* KMoO$_3$(IO$_3$) [P2$_1$/c]: r²SCAN (remark: without LO-TO splitting) ω$_{max}$(Γ) 961 cm-1
* SrMgPdGe$_2$ [I$\bar{4}$m2], +1.5% shear strain between [100] and [001]: PET-OMat-S (machine-learned potential) (remark: without LO-TO splitting) ω$_{max}$(Γ) 268 cm-1
* NaInSe$_2$ [R$\bar{3}$m], on the lattice of NaInS2: GGA-PBEsol (remark: without LO-TO splitting) ω$_{max}$(Γ) 231 cm-1
* molybdenum mononitride [P6$_3$/mmc], +1.2% biaxial strain in the (11-20) plane: HSE (remark: without LO-TO splitting) ω$_{max}$(Γ) 620 cm-1
* NaLiAu$_2$F$_8$ [C2/m], +3.6% biaxial strain in the (001) plane, other dimensions held: PBE0 (remark: without LO-TO splitting) ω$_{max}$(Γ) 606 cm-1
* Eu2GeS4 [P21/m]: r²SCAN (remark: has imaginary modes; without LO-TO splitting) ω$_{max}$(Γ) 409 cm-1
* Nb$_3$Si(PO$_4$)$_6$ [R3]: PBEsol+U (remark: has imaginary modes; without LO-TO splitting) ω$_{max}$(Γ) 1283 cm-1
* Ba$_2$CaSe$_3$ [P$\bar{3}$m1]: LDA (remark: without LO-TO splitting) ω$_{max}$(Γ) 218 cm-1